Calculated properties

With r2SCAN, we obtain for lead nickel vanadate in No. 110 a lowest optical phonon frequency ω_opt(Γ) of 56 cm^-1. With r2SCAN, we obtain for Ti₂Ta₃V₃O₁₆ in No. 1 a lowest optical phonon frequency ω_opt(Γ) of 78 cm^-1.